At the r2SCAN+rVV10 level, Lu(BrO<sub>3</sub>)(OH)<sub>2</sub> (No. 1) shows a formation energy per atom of -1.37 eV/atom.
At the r2SCAN level, PbZn<sub>26</sub>S<sub>27</sub> (No. 216) shows a formation energy per atom of -0.94 eV/atom.
At the r2SCAN+rVV10 level, Ca3Bi6Te2Cl8 (R-3m) shows a formation energy per atom of -1.49 eV/atom.
According to r2SCAN+D4, silver tetrachlorogallate (No. 112) has a formation energy per atom of -1.15 eV/atom.
According to r2SCAN, Sc<sub>12</sub>Ru<sub>7</sub> (No. 204) (spin polarization neglected) has a formation energy per atom of -0.28 eV/atom.
At the PBEsol level, WZrTi<sub>2</sub>N<sub>2</sub> (No. 38) shows a formation energy per atom of -1.14 eV/atom.
At the r2SCAN level, SrSn<sub>2</sub>S<sub>3</sub> (No. 139) shows a formation energy per atom of -1.07 eV/atom.
According to r2SCAN, BaYb<sub>3</sub>O<sub>4</sub> (No. 221) has a formation energy per atom of -2.86 eV/atom.